Computed values

Compound  Symmetry  Functional  Result
LiGaAs2O7  C2  DFT (r2SCAN)  upper bound on the polarization switching barrier 719 meV per atom; upper limit on the intrinsic ferroelectric switching field Esw 407 MV/cm; energy difference ΔE (non-polar reference minus polar structure) 498 meV per atom
swedenborgite NaBe4SbO7  -  DFT (r2SCAN)  upper bound on the polarization switching barrier 814 meV per atom; upper limit on the intrinsic ferroelectric switching field Esw 192 MV/cm; energy difference ΔE (non-polar reference minus polar structure) 814 meV per atom
HgB4O7  Pmn2_1  DFT (r2SCAN)  upper bound on the polarization switching barrier 213 meV per atom; polar double-well depth (upper bound) 89.2 meV per atom; upper limit on the intrinsic ferroelectric switching field Esw 96.2 MV/cm; energy difference ΔE (non-polar reference minus polar structure) 89.2 meV per atom
Y3MnO6  Cmc2_1  r²SCAN+U  upper bound on the polarization switching barrier 91.0 meV per atom